DFT results

Compound, Case, Functional, Lattice thermal conductivity along c at 300 K by the Boltzmann equation in r2SCAN+U [W/(m K)], observed
2H delafossite CuAlO2, "temperature: 300, grain: 20", r2SCAN+U, 81.46, "CuAlO2 (delafossite, R-3m): thermal conductivity = 3.5 W/(m K) (298 K, bulk material)"